DFT results

LiCaAlN2 [P-1] / r2SCAN / unit cell volume 340.8 Å³ / number of atoms in the cell 30
CuGa2Te4 [I-42m] / r2SCAN+rVV10 / unit cell volume 403.5 Å³ / number of atoms in the cell 14 / volume per atom 28.82 Å³
HfTiSi [Fmmm] / r2SCAN / unit cell volume 408.5 Å³ / number of atoms in the cell 24 / volume per atom 17.02 Å³
PdAlCl6 [P-1] / PBEsol / unit cell volume (Z = 1) 163.5 Å³
Au2SnSb [Imma] / r2SCAN / unit cell volume 739.8 Å³ / number of formula units Z 8
TiV3In2B2 [P3m1] / r2SCAN / unit cell volume (8 atoms) 115.7 Å³
MnRu5Sn6 [C2/m] / PBEsol / unit cell volume 460.8 Å³ / number of formula units Z 2 / volume per atom 19.20 Å³
ZnIn2Se3S [Cm] / PBEsol / unit cell volume (14 atoms) 361.0 Å³ / volume per atom 25.79 Å³
CaAgGe [P-62m] / PET-OMAD-S (machine-learned potential) / unit cell volume (9 atoms) 186.2 Å³
Cu4Al [I4/m] / EAM (force field) / unit cell volume 128.9 Å³ / number of atoms in the cell 10
MgGa2SiO6 [P-6m2] / MACE-MPA-0+D3(BJ) (machine-learned potential) / unit cell volume (Z = 1) 102.7 Å³
Rb2Cu2TiSe4 [P4_2/nnm] / r2SCAN+rVV10 / unit cell volume (Z = 2) 452.5 Å³ / volume per atom 25.14 Å³